BaMgIr (P4/nmm) (compare: mixture) was studied in LDA against the same mixture relaxed again, where its formation energy with respect to competing phases (LDA) equals 31 meV atom⁻¹.